Calculated properties

According to r2SCAN, the (100) IrSiZr surface (Pnma, orthorhombic) (terminated by Zr over Ir) has a tensile surface stress averaged over directions of -1.3 N/m.

At the r²SCAN shifted to the HSE06 gap level, GaMg2O6Sb (R3, rhombohedral) shows a refractive index at long wavelengths of 1.86, an electronic permittivity of 3.45, a refractive index at 589 nm of 1.89, a birefringence at long wavelengths of 0.011, a birefringence at 589 nm of 0.010 and a Abbe number of 41.

According to r²SCAN+D3(BJ), ordered GeS0.5Te1.5 (Cm, monoclinic) (-0.8% (001) biaxial strain) has a volume of 33.2 Å³ per atom.

At the r2SCAN level, Cs2Ba(O2)2 (I-42d) shows an electron density of states mass of 3.8 m_e, an effective density of conduction states at 300 K of 1.9e+20 per cm³, a distance to the next conduction band of 0.30 eV, a hole mass of 11 m_e, a hole density of states mass of 16 m_e and an effective density of valence states at 300 K of 1.7e+21 per cm³.

According to r²SCANh, orthorhombic SbZn (Pbca, orthorhombic) (structure relaxed at the r²SCAN level) has a theoretical band gap of 0.73 eV. Measurements on it find a band gap of 0.5 eV (orthorhombic, indirect).

According to r2SCAN, W4MoO12 (I4/mmm) has a volume of 12.2 Å³ per atom.

According to HSE06, the (10-10) Ir2La3PtSn3 surface (P-62m, hexagonal) (6.5 Å thin film) has a theoretical band gap of 0.00 eV.

According to r²SCAN+rVV10, C12H17NOZn (P-1, triclinic) has a distance to the next valence band of 0.24 eV.

According to r²SCAN + SOC, Cl2S4TaTl5 (Amm2, orthorhombic) has a valence spin splitting of 0.00 meV, a conduction spin splitting of 480 meV and a conduction spin splitting coefficient α of 1.5 eV Å.

At the r²SCAN+rVV10 level, Br5Fr4Na (I4, tetragonal) shows an energy above hull of 84 meV/atom, a density of 4.89 g/cm³ and a formation energy with spin-orbit coupling of -1.871 eV/atom.

According to r²SCAN+rVV10, the (110) chalcopyrite AgGaTe2 surface has a surface semilocal electron affinity of 4.16 eV and a surface semilocal ionisation energy of 5.08 eV.

At the TM level, BCHf6Si2 (C2/m, monoclinic) shows a density of states within about 0.2 eV of the Fermi level of 0.528 states/eV per atom.

According to PBEsol+DMFT, MgV2O4 (I41/amd) (at 10 GPa) has a largest lasting moment of a d shell in the paramagnet of 1.837 μB and a largest instantaneous moment of a d shell of 2.117 μB.

According to PBEsol+DMFT, GeO4Ti (Cc, monoclinic) (+1% (100) biaxial strain) has a largest lasting moment of a d shell in the paramagnet of 0.058 μB and a largest instantaneous moment of a d shell of 1.203 μB.

At the r2SCAN level, Y2Ru2In (P4/mbm) shows a volume of 21.2 Å³ per atom.

At the PBEsol level, a neutral W vacancy (next to 3 Ta and 5 W) in TaW4Mo (P-3m1) (36-atom cell, from the pure elements) (remark: doubtful) shows a formation energy of 3.58 eV.

According to r2SCAN, Pt4Rh3V2 (C2/m, monoclinic) has a sizes of spin moments (with spin-orbit coupling, V) of 0.60 μB, a sizes of spin moments (with spin-orbit coupling, Rh) of 0.17 μB and a net spin moment (with spin-orbit coupling) of 0.71 μB per formula unit.

According to LDA, SrAlSi (I41md) (remark: doubtful: it includes the strain energy of another functional's geometry) has a formation energy of -0.42 eV per atom.

According to r²SCAN+rVV10, C7H6ClNO5 (P21, monoclinic) has an electron effective mass of 5.10 electron masses.

According to r2SCAN, Ag10BaPd2 (Fmmm, orthorhombic) has a reflectance (450 nm) of 52 %, a reflectance (550 nm) of 62 %, a reflectance (633 nm) of 70 % and a reflectance (650 nm) of 71 %.

According to r²SCAN + SOC, C7H7Cl2N (P21/c, monoclinic) has a r2SCAN gap with the coupling of 4.04 eV.

At the r²SCAN with HSE06 band edges level, Cr on In's site in Ba2In2O5 (Ima2) (site 4b at 0.25 0.56 0.03) (remark: further charges may be stable) shows a unpaired electrons (charge +3) of 0.00, a unpaired electrons (charge +2) of 1 and a unpaired electrons (charge +1) of 2.

According to HSE06, the (110) ordered CuAlTe1.5S0.5 surface (C2, monoclinic) (terminated by S over Al, from the bulk band edges) has a surface ionization energy of 5.63 eV.

According to r2SCAN, pyrochlore In2O7Pt2 has a volume of 11.3 Å³ per atom.